First-principles data

TaRu(110)/LaCuO2(01-12) interface
functional: r²SCAN+rVV10
minimum distance across the interface d_min: 1.85 angstrom
interface dipole Δ: 1.82 eV

Im-3m W(110) on C2/c SrAl4O7(001)
functional: r²SCAN+rVV10
minimum distance across the interface d_min: 2.12 angstrom
interface dipole Δ: 1.72 eV

PdCu3(100)/cubic praseodymium(III) oxide (100) interface
functional: r²SCAN+rVV10
minimum distance across the interface d_min: 1.86 angstrom
interface dipole Δ: 0.91 eV

rhombohedral lanthanum aluminate (01-12)/strontium bismuth tantalate (100) interface
functional: r²SCAN+rVV10
minimum distance across the interface d_min: 2.13 angstrom

vanadium diboride (10-11)/AlInAs2(100) [zincblende (110)] interface
functional: r²SCAN+rVV10
minimum distance across the interface d_min: 2.09 angstrom
interface dipole Δ: 0.384 eV

Pt3Ge(112)/KLaO2(10-14) interface
functional: r²SCAN+rVV10
minimum distance across the interface d_min: 1.81 angstrom
interface dipole Δ: 2.90 eV

gold(111)/beryllium selenide (110) interface
functional: r²SCAN+rVV10
minimum distance across the interface d_min: 2.34 angstrom
interface dipole Δ: 0.228 eV

P4/mmm TiAlN2(001) [rock salt (100)] on I-42d CuBS2(101)
functional: r²SCAN+rVV10
minimum distance across the interface d_min: 1.99 angstrom
interface dipole Δ: -2.43 eV

A15 tungsten(110)/scandium aluminate (100) interface
functional: r²SCAN+rVV10
minimum distance across the interface d_min: 1.95 angstrom
interface dipole Δ: 1.27 eV

VRh3(100)/t-ZrO2(001) interface
functional: r²SCAN+rVV10
minimum distance across the interface d_min: 1.84 angstrom
interface dipole Δ: 0.23 eV

silver(100)/strontium pyrotantalate (010) interface, coincidence cell 2
functional: r²SCAN+rVV10
minimum distance across the interface d_min: 2.43 angstrom
interface dipole Δ: 0.970 eV

Pd5B2(100)/strontium titanate (110) interface
functional: r²SCAN+rVV10
minimum distance across the interface d_min: 1.35 angstrom
interface dipole Δ: 0.90 eV